Calculated properties

Task: estimate the PET-OMat-S (machine-learned potential) result for rhombohedral PbSi₃CGe₃ (R3m, No. 160).
Answer: unit cell volume (hexagonal axes) 509.2 Å³ and number of atoms in the cell 24